Computed values

formula	space group	functional	result
monoclinic Ca8Ir2In	C2, monoclinic	r2SCAN	field gradient Vzz (In) 5.57 ×10²¹ V/m²; field gradient's asymmetry (In) 0.15; quadrupole coupling size (In) 104 MHz; highest NQR line (In) 17.3 MHz
In2Te5	C2/m	r2SCAN+rVV10	field gradient Vzz (In) -8.22 ×10²¹ V/m²; field gradient's asymmetry (In) 0.30; quadrupole coupling size (In) 154 MHz; highest NQR line (In) 25.4 MHz
cubic Ca3AlO	Pm-3m, cubic	r2SCAN	field gradient Vzz (Ca) -3.14 ×10²¹ V/m²; field gradient's asymmetry (Ca) 0.00; quadrupole coupling size (Ca) 3.10 MHz; highest NQR line (Ca) 0.664 MHz; field gradient Vzz (Al) 0.00 ×10²¹ V/m²; field gradient Vzz (O) 0.00 ×10²¹ V/m²
monoclinic Li3Sc2PuTe6	C2/m, monoclinic	r2SCAN+rVV10	field gradient Vzz (Sc) -0.35 ×10²¹ V/m²; field gradient's asymmetry (Sc) 0.16; quadrupole coupling size (Sc) 1.86 MHz; highest NQR line (Sc) 0.397 MHz
CoFeO(BO3) warwickite	-	r2SCAN+U	field gradient Vzz (Co) 9.76 ×10²¹ V/m²; field gradient's asymmetry (Co) 0.24; quadrupole coupling size (Co) 99.1 MHz; highest NQR line (Co) 21.1 MHz; field gradient Vzz (Fe) 4.76 ×10²¹ V/m²; field gradient's asymmetry (Fe) 0.35
tetragonal Cs2Cu2TiS4	P42/mcm, tetragonal	r2SCAN+rVV10	field gradient Vzz (S) 5.14 ×10²¹ V/m²; field gradient's asymmetry (S) 0.51; quadrupole coupling size (S) 8.62 MHz; highest NQR line (S) 4.49 MHz
rhombohedral Sc4Rh2PdZn	R-3m, rhombohedral	r2SCAN	field gradient Vzz (Rh) -0.61 ×10²¹ V/m²; field gradient's asymmetry (Rh) 0.00; field gradient Vzz (Pd) -0.20 ×10²¹ V/m²; field gradient's asymmetry (Pd) 0.00; quadrupole coupling size (Pd) 3.16 MHz; highest NQR line (Pd) 0.948 MHz
tetragonal CaPt3As	P4/nmm, tetragonal	r2SCAN	field gradient Vzz (Ca) 1.43 ×10²¹ V/m²; field gradient's asymmetry (Ca) 0.00; quadrupole coupling size (Ca) 1.41 MHz; highest NQR line (Ca) 0.303 MHz; field gradient Vzz (As) -3.75 ×10²¹ V/m²; field gradient's asymmetry (As) 0.00
Y2MnFeSi2	P-4m2	r2SCAN	field gradient Vzz (Y) 0.99 ×10²¹ V/m²; field gradient's asymmetry (Y) 0.83; field gradient Vzz (Mn) 0.72 ×10²¹ V/m²; field gradient's asymmetry (Mn) 0.29; quadrupole coupling size (Mn) 5.76 MHz; highest NQR line (Mn) 1.70 MHz
hexagonal Zr7Pd3	P63mc, hexagonal	r2SCAN	field gradient Vzz (Pd) 16.6 ×10²¹ V/m²; field gradient's asymmetry (Pd) 0.30; quadrupole coupling size (Pd) 264 MHz; highest NQR line (Pd) 77.9 MHz
trigonal CsBiTeO6	P312, trigonal	r2SCAN	field gradient Vzz (Cs) -11.8 ×10²¹ V/m²; field gradient's asymmetry (Cs) 0.00; quadrupole coupling size (Cs) 0.981 MHz; highest NQR line (Cs) 0.210 MHz; field gradient Vzz (Bi) 15.3 ×10²¹ V/m²; field gradient's asymmetry (Bi) 0.00
trigonal RbScSnBr6	P312, trigonal	r2SCAN+rVV10	field gradient Vzz (Rb) -0.59 ×10²¹ V/m²; field gradient's asymmetry (Rb) 0.00; quadrupole coupling size (Rb) 1.92 MHz; highest NQR line (Rb) 0.960 MHz; field gradient Vzz (Sc) -0.29 ×10²¹ V/m²; field gradient's asymmetry (Sc) 0.00